Computed values

In₅S₈Zn in F-43m, #216 | r2SCAN | SC gap 0.18 meV | relative spread of the superconducting gap 45 % | London penetration depth λ_L 84 nm | coherence length in the superconducting state 460 nm | Sommerfeld constant γ including the electron-phonon factor (1 + λ) 10 mJ/(K² mol of formula units) | spin-summed Fermi-level DOS 0.20 per eV per atom
InLa₂Rh₂ in P4/mbm, #127 | r2SCAN | SC gap 0.80 meV | relative spread of the superconducting gap 32 % | London penetration depth λ_L 99 nm | coherence length in the superconducting state 46 nm | Sommerfeld constant γ including the electron-phonon factor (1 + λ) 13 mJ/(K² mol of formula units) | spin-summed Fermi-level DOS 0.58 per eV per atom
BaGa₂Ge₂Sr in P6₃/mmc, #194 | r2SCAN | SC gap 1.1 meV | relative spread of the superconducting gap 37 % | London penetration depth λ_L 90 nm | coherence length in the superconducting state 46 nm | Sommerfeld constant γ including the electron-phonon factor (1 + λ) 11 mJ/(K² mol of formula units) | spin-summed Fermi-level DOS 0.38 per eV per atom
CSi₃Ti₅ in P6₃/mcm, #193 | r2SCAN | SC gap 0.47 meV | relative spread of the superconducting gap 50 % | London penetration depth λ_L 79 nm | coherence length in the superconducting state 87 nm | Sommerfeld constant γ including the electron-phonon factor (1 + λ) 19 mJ/(K² mol of formula units) | spin-summed Fermi-level DOS 0.55 per eV per atom
A15 Nb₃Te | r2SCAN | SC gap 0.57 meV | relative spread of the superconducting gap 35 % | London penetration depth λ_L 55 nm | coherence length in the superconducting state 120 nm | Sommerfeld constant γ including the electron-phonon factor (1 + λ) 7.8 mJ/(K² mol of formula units) | spin-summed Fermi-level DOS 0.51 per eV per atom
BNNb₂ in Cmcm, #63 | r2SCAN | SC gap 0.52 meV | relative spread of the superconducting gap 230 % | London penetration depth λ_L 52 nm | coherence length in the superconducting state 150 nm | Sommerfeld constant γ including the electron-phonon factor (1 + λ) 4.2 mJ/(K² mol of formula units) | spin-summed Fermi-level DOS 0.28 per eV per atom
maslovite (BiPtTe) | PBEsol+SOC | SC gap 0.20 meV | relative spread of the superconducting gap 65 % | London penetration depth λ_L 68 nm | coherence length in the superconducting state 340 nm | Sommerfeld constant γ including the electron-phonon factor (1 + λ) 5.7 mJ/(K² mol of formula units) | spin-summed Fermi-level DOS 0.51 per eV per atom
NaCl-type InTe | r2SCAN | SC gap 0.53 meV | relative spread of the superconducting gap 28 % | London penetration depth λ_L 40 nm | coherence length in the superconducting state 240 nm | Sommerfeld constant γ including the electron-phonon factor (1 + λ) 3.7 mJ/(K² mol of formula units) | spin-summed Fermi-level DOS 0.44 per eV per atom